First-principles data

When LaRuB (P21/c) is calculated with DFT (r2SCAN), the volume is 19.0 Å³ per atom. When Mn3GaVSe8 (R3m, rhombohedral) is calculated with DFT (PBEsol) (remark: doubtful), the volume is 19.1 Å³ per atom. When Sb3P5O14 (P-1) is calculated with DFT (PBEsol), the volume is 15.9 Å³ per atom. We ran r2SCAN+rVV10 on CuAl2Sn2P5 (P1) and found that its volume is 21.6 Å³ per atom. When BaSrBiBr (R-3m, rhombohedral) is calculated with optB88-vdW, the volume is 41.9 Å³ per atom. We ran DFT-LDA on BaMg3Te4 (P63/mmc) and found that its volume is 28.3 Å³ per atom. When ScHfSnC (P-3m1, trigonal) is calculated with DFT (r2SCAN), the volume is 17.8 Å³ per atom. We ran r2SCAN+SOC on PtPd2Ga (P4/mmm, tetragonal) and found that its volume is 14.7 Å³ per atom.